Computed values

Task: estimate the r²SCAN result for MgGa2Sn2 (P4/mbm).
Answer: distance to the convex hull 178 meV per atom, E_coh 2.70 eV/atom, total density of states (TDOS) at EF 0.40 per eV per atom, unenhanced Sommerfeld coefficient γ 4.65 mJ/(mol K²), density ρ 5.93 g/cc and SOC-corrected formation energy 0.088 eV/atom

Task: estimate the r²SCAN result for Ni2NbIn (Fm-3m).
Answer: distance to the convex hull 51 meV per atom, E_coh 4.74 eV/atom, total density of states (TDOS) at EF 0.54 per eV per atom, unenhanced Sommerfeld coefficient γ 5.12 mJ/(mol K²) and density ρ 9.33 g/cc

Task: estimate the r²SCAN result for monoclinic CuFeS₄ (P2/m).
Answer: distance to the convex hull 60 meV per atom, E_coh 3.70 eV/atom, total density of states (TDOS) at EF 0.38 per eV per atom, unenhanced Sommerfeld coefficient γ 5.34 mJ/(mol K²) and density ρ 4.60 g/cc

Task: estimate the r²SCAN result for Sc5Zn2Ga5 (Immm).
Answer: distance to the convex hull 58 meV per atom, E_coh 3.70 eV/atom, total density of states (TDOS) at EF 0.39 per eV per atom, unenhanced Sommerfeld coefficient γ 11.2 mJ/(mol K²) and density ρ 5.31 g/cc

Q: What does r²SCAN+rVV10 give for monoclinic Y₄PtPTe₂ (P2/m)?
A: The distance to the convex hull is 74 meV per atom, the E_coh is 5.59 eV/atom, the total density of states (TDOS) at EF is 0.56 per eV per atom, the unenhanced Sommerfeld coefficient γ is 10.64 mJ/(mol K²), the density ρ is 6.59 g/cc and the SOC-corrected formation energy is -1.580 eV/atom.

Q: What does r²SCAN give for LaAg2Ga2 (I4/mmm)?
A: The distance to the convex hull is 33 meV per atom, the E_coh is 3.53 eV/atom, the total density of states (TDOS) at EF is 0.47 per eV per atom, the unenhanced Sommerfeld coefficient γ is 5.55 mJ/(mol K²) and the density ρ is 7.79 g/cc.

Task: estimate the r²SCAN result for hexagonal MgAg₆Al (P6̄m2).
Answer: distance to the convex hull 21 meV per atom, E_coh 2.89 eV/atom, total density of states (TDOS) at EF 0.30 per eV per atom, unenhanced Sommerfeld coefficient γ 5.68 mJ/(mol K²) and density ρ 8.54 g/cc

Task: estimate the r²SCAN result for hexagonal La₃Pt₂ZnIn₃ (P6̄2m).
Answer: distance to the convex hull 0.0 meV per atom, E_coh 4.47 eV/atom, total density of states (TDOS) at EF 0.38 per eV per atom, unenhanced Sommerfeld coefficient γ 8.10 mJ/(mol K²), density ρ 9.28 g/cc and SOC-corrected formation energy -0.925 eV/atom

Q: What does r²SCAN+rVV10 give for Bi2Ta3Se6 (P63/mcm)?
A: The distance to the convex hull is 25 meV per atom, the E_coh is 4.95 eV/atom, the total density of states (TDOS) at EF is 0.35 per eV per atom, the unenhanced Sommerfeld coefficient γ is 9.0 mJ/(mol K²), the density ρ is 8.62 g/cc and the SOC-corrected formation energy is -0.754 eV/atom.

Q: What does r²SCAN give for Y11Ir4In9 (Cmmm)?
A: The distance to the convex hull is 0.0 meV per atom, the E_coh is 4.75 eV/atom, the total density of states (TDOS) at EF is 0.51 per eV per atom, the unenhanced Sommerfeld coefficient γ is 29.0 mJ/(mol K²), the density ρ is 7.90 g/cc and the SOC-corrected formation energy is -0.768 eV/atom.

Task: estimate the r²SCAN+rVV10 result for rhombohedral Sn₃S₄ (R3̄m).
Answer: distance to the convex hull 97 meV per atom, E_coh 3.67 eV/atom, total density of states (TDOS) at EF 0.28 per eV per atom, unenhanced Sommerfeld coefficient γ 4.62 mJ/(mol K²), density ρ 4.89 g/cc and SOC-corrected formation energy -0.417 eV/atom

Q: What does r²SCAN give for orthorhombic Ti₃Cu₂In₂ (Cmmm)?
A: The distance to the convex hull is 52 meV per atom, the E_coh is 3.99 eV/atom, the total density of states (TDOS) at EF is 0.45 per eV per atom, the unenhanced Sommerfeld coefficient γ is 7.35 mJ/(mol K²) and the density ρ is 7.08 g/cc.